Task: estimate the DFT (r2SCAN) result for K3O4P in Pnma.
Answer: total magnetic moment 0.00 μB/formula unit

Q: What does DFT (r2SCAN) give for CdCu2In2Se5 in Cm?
A: The total magnetic moment is 0.00 μB/formula unit.

Q: What does DFT (LDA) give for MnNi2S6 in C2/m (remark: other calculations of this phase find no net moment)?
A: The total magnetic moment is 2.79 μB/formula unit.

Task: estimate the DFT (r2SCAN) result for ZnIn5Sn2O12 in I212121.
Answer: total magnetic moment 0.00 μB/formula unit